We ran r2SCAN+rVV10 on a (111)-oriented tetragonal La2AlSb4 surface (space group #115) (outermost layer Al, subsurface La) and found that its workfunction is 3.30 eV. We ran r2SCAN meta-GGA on K4GaI5 (space group I4) (on the lattice of Rb4GaI5) and found that its frequency of the lowest Γ-point optical mode (negative values denote imaginary frequencies) is 11.47 cm-1, its mean high-frequency relative permittivity is 2.970, its n∞ (orientational average) is 1.723 and its optical birefringence (extraordinary minus ordinary) is -0.014. We ran HSE06 hybrid DFT on O vacancy in Y2(CO3)3 (space group I213) and found that its (-/2-) charge transition level above the VBM is 6.99 eV and its (-/2-) charge transition level below the CBM is 0.74 eV. We ran r2SCAN meta-GGA on monoclinic LaY15O24 (space group #5) and found that its elastic stiffness C44 is 74.3 GPa, its elastic stiffness C55 is 53.1 GPa, its elastic stiffness C66 is 68.5 GPa, its elastic stiffness C15 is -0.3 GPa, its elastic stiffness C25 is 0.0 GPa and its elastic stiffness C35 is -0.1 GPa. When hole transport in tetragonal Ba3SrTi4O12 (space group #107) is calculated with r2SCAN+SOC, the absolute Seebeck coefficient S(T = 600 K) at doping level N = 1e+18 cm⁻³ is 717 uV/K, the absolute Seebeck coefficient S(T = 600 K) at doping level N = 1e+19 cm⁻³ is 519 uV/K, the absolute Seebeck coefficient S(T = 600 K) at doping level N = 1e+20 cm⁻³ is 322 uV/K and the absolute Seebeck coefficient S(T = 600 K) at doping level N = 1e+21 cm⁻³ is 136 uV/K. We ran r2SCAN+rVV10 on orthorhombic Ba2BeSb2 (space group #72) and found that its heat of formation is -0.96 eV per atom. When a-GeTeS (atomic ratio Ge:Te:S = 38:30:32) is calculated with r2SCAN with HSE06's shift (remark: a learned potential made the glass), the refractive index (1550 nm) is 3.214. We ran r2SCAN meta-GGA on ScInN2 (space group P-4m2) and found that its V/N is 15.1 Å³ per atom.